{"formula": "tetragonal La₂Te", "sg": "I4/mmm", "xc": "r²SCAN+rVV10", "unit-cell volume (12 atoms) [Å³]": 381.1}
{"formula": "triclinic NaAg₂BiBr₄Cl₂", "sg": "P1", "xc": "r²SCAN", "unit-cell volume (10 atoms) [Å³]": 288.8, "volume per atom [Å³]": 28.88}
{"formula": "4H-ZnS", "xc": "DFT-LDA", "unit-cell volume [Å³]": 149.3, "number of atoms in the cell": 8}
{"formula": "rhombohedral Hg₆(PF₆)Te₄F₃", "sg": "R3", "xc": "r²SCAN", "unit-cell volume (hexagonal axes, 60 atoms) [Å³]": 1774}
{"formula": "monoclinic LaCo", "sg": "P2₁/m", "xc": "HSE", "unit-cell volume [Å³]": 93.07, "number of formula units Z": 2}
{"formula": "2H-CuScO₂", "sg": "P6₃/mmc", "xc": "r²SCAN", "unit-cell volume (Z = 2) [Å³]": 101.7}
{"formula": "Cu2HgPbS4", "sg": "I-42m", "xc": "GAM", "unit-cell volume (Z = 2) [Å³]": 384.0, "volume per atom [Å³]": 24.00}
{"formula": "monoclinic Ti₆Ga₂BC", "sg": "C2/m", "xc": "HSE", "unit-cell volume (Z = 2) [Å³]": 285.8, "volume per atom [Å³]": 14.29}